* KLi2NbSe4 (I-42m): r2SCAN+rVV10 electron effective mass 1.50 m_e
* SOBr₂ (Pca2₁, #29): r2SCAN+rVV10 electron effective mass 5.10 m_e
* WHfK₂O₆ (Fm3̄m, #225): vdW-DF3-opt2 (remark: doubtful) electron effective mass 0.47 m_e
* YPbRbCl₆ (P3̄1c, #163): r2SCAN+rVV10 electron effective mass 3.20 m_e
* HgTl₂SiF₆ (C2/m, #12): r²SCAN electron effective mass 0.62 m_e
* Cd₆S₂SeTe₃ (Cm, #8), +1% equibiaxial strain in (001): AM05 electron effective mass 0.07 m_e
* LaIn2SbTe6 (Pm): r2SCAN+rVV10 electron effective mass 0.29 m_e
* Al3Ga3S6TeSe2 (Cm): HSE06 electron effective mass 0.27 m_e
* In₂Si₂O₇ (C2/m, #12), -3% equibiaxial strain in (010): PBEsol electron effective mass 0.36 m_e
* AgInF4 (Cmmm): r²SCAN electron effective mass 0.51 m_e
* TlY₂RbTe₄ (P6̄m2, #187): vdW-DF-C09 electron effective mass 0.54 m_e
* Ti₂ZrO₆ (Cm, #8): r²SCAN electron effective mass 2.50 m_e